| formula | symmetry | theory | remark | HSE06 Boltzmann-transport lattice thermal conductivity anisotropy (highest/lowest direction) at 300 K | min. principal κ_L (300 K, BTE, HSE06) [W/m-K] | average lattice thermal conductivity at 300 K (HSE06) [W/m-K] |
|---|---|---|---|---|---|---|
| BiNiIO6 | P-31c | Boltzmann equation in the hybrid HSE06 | without scattering by spins | 1.16 | 3.72 | 4.12 |
| CaCuF4 | I4/mcm | Boltzmann equation in the hybrid HSE06 | without scattering by spins | 1.13 | 3.99 | 4.16 |